Compound	Symmetry	Case	Functional	Result
tetragonal Zn₂PbBeS₄	I4̄2m	on the lattice of BeHgZn2S4	DFT-HSE06	lowest optical phonon at the zone centre (negative if imaginary) 24.39 cm⁻¹
tetragonal Sr₂OTe	P4/nmm	-	DFT-r2SCAN	lowest optical phonon at the zone centre (negative if imaginary) 49.29 cm⁻¹
hexagonal Pd₂Ge	-	-	SevenNet-l3i5 (machine-learned potential)	lowest optical phonon at the zone centre (negative if imaginary) 37.19 cm⁻¹
tetragonal BiGd₄SbS₄	P4/mmm	-	DFT-r2SCAN	lowest optical phonon at the zone centre (negative if imaginary) -25.07 cm⁻¹
monoclinic SnBa₂O₄	P2₁/m	at 4 GPa	DFT-PBEsol	lowest optical phonon at the zone centre (negative if imaginary) -68.06 cm⁻¹; mean electronic relative permittivity 3.869; long-wavelength refractive index (mean over directions) 1.967
Ta3V2N5	P-6m2	-	SevenNet-0 (machine-learned potential)	lowest optical phonon at the zone centre (negative if imaginary) 42.61 cm⁻¹
rhombohedral Ir₄Sb₄TeSe₃	R3	-	DFT-PBEsol	lowest optical phonon at the zone centre (negative if imaginary) 93.66 cm⁻¹; mean electronic relative permittivity 19.07; long-wavelength refractive index (mean over directions) 4.366
trigonal MoNb₅	P3̄m1	-	DFT-HSE06	lowest optical phonon at the zone centre (negative if imaginary) 130.7 cm⁻¹
Pb3SnSTe3	R3m	+2% uniaxial strain along [0001], other dimensions held	DFT-r2SCAN	lowest optical phonon at the zone centre (negative if imaginary) 28.09 cm⁻¹
orthorhombic SiSe₂	Ibam	at 6 GPa	r2SCAN+D3(BJ)	lowest optical phonon at the zone centre (negative if imaginary) 93.16 cm⁻¹
trigonal SiGe₄C	P3m1	+2.25% uniaxial strain along [1-100]	DFT (LDA)	lowest optical phonon at the zone centre (negative if imaginary) 67.74 cm⁻¹
tetragonal NiPd₂Ta	P4/mmm	-1.2% biaxial strain in the (001) plane	HSE03	lowest optical phonon at the zone centre (negative if imaginary) 105.3 cm⁻¹
orthorhombic CrB₄	Immm	+1.6% uniaxial strain along [100]	DFT-HSE06	lowest optical phonon at the zone centre (negative if imaginary) 367.4 cm⁻¹
orthorhombic CuK₂Cl	Cmcm	-	DFT-r2SCAN	lowest optical phonon at the zone centre (negative if imaginary) 30.08 cm⁻¹
cubic Al₃Mn₅	Im3̄m	-	DFT-HSE06	lowest optical phonon at the zone centre (negative if imaginary) 34.79 cm⁻¹
IrPdCuGa	F-43m	+1% biaxial strain in the (001) plane	DFT-r2SCAN	lowest optical phonon at the zone centre (negative if imaginary) 140.7 cm⁻¹
monoclinic Ta₆C₅	C2/m	-	DFT-HSE06	lowest optical phonon at the zone centre (negative if imaginary) 120.4 cm⁻¹
hexagonal TiSe₂	P6₃mc	-1.6% biaxial strain in the (0001) plane	r2SCAN+D3(BJ)	lowest optical phonon at the zone centre (negative if imaginary) 22.70 cm⁻¹
trigonal Cd₂MgS₃	P3̄m1	-	DFT-PBEsol	lowest optical phonon at the zone centre (negative if imaginary) 79.02 cm⁻¹; mean electronic relative permittivity 7.844; long-wavelength refractive index (mean over directions) 2.801; birefringence (extraordinary less ordinary index) -0.022
tetragonal In₂AgLiS₄	I4̄	-	PET-OMat-S (machine-learned potential)	lowest optical phonon at the zone centre (negative if imaginary) 50.68 cm⁻¹
orthorhombic PtRuO₄	Cmmm	-	DFT-PBEsol	lowest optical phonon at the zone centre (negative if imaginary) 82.33 cm⁻¹
orthorhombic Pb₂CaF₆	Immm	-	SevenNet-0 (machine-learned potential)	lowest optical phonon at the zone centre (negative if imaginary) 54.54 cm⁻¹
monoclinic Al₂Ga₂P₃Sb	C2	at 6 GPa	PET-OMat-S (machine-learned potential)	lowest optical phonon at the zone centre (negative if imaginary) 74.74 cm⁻¹
half-Heusler IrTiSb	-	-	PET-OMAD-S+D3(BJ) (machine-learned potential)	lowest optical phonon at the zone centre (negative if imaginary) 195.7 cm⁻¹